With r2SCAN, we obtain for LaY2Ag2 in Cmcm a cell volume V (20 atoms) of 542.8 Å³. Calculations on Cs2CuNbS4 in Fddd with r2SCAN yield a conventional cell volume (64 atoms) of 2005 Å³. Calculations on CSi3 in C2/m with r2SCAN yield a volume of the unit cell (16 atoms) of 240.6 Å³. Calculations on Mg2Cd2S3Se in P4/mmm with HSE06 yield a unit cell volume of 158.1 Å³, a number of formula units Z of 1 and a volume per atom of 19.76 Å³. Calculations on TiMoAl6 in P4/mmm with PBEsol yield a unit cell volume of 121.0 Å³ and a number of formula units Z of 1. Calculations on Sc2YN3 in I4/mmm with PBEsol yield a unit cell volume of 147.8 Å³, a number of atoms in the cell of 12 and a volume per atom of 12.32 Å³. With MACE-MPA-0 (machine-learned potential), we obtain for Ta3NbO10 in Pm a unit cell volume (14 atoms) of 200.3 Å³ and a volume per atom of 14.31 Å³. Calculations on SnSiGe2 in Fmm2 with optB88-vdW yield a conventional cell volume of 443.6 Å³, a number of atoms in the cell of 16 and a volume per atom of 27.72 Å³.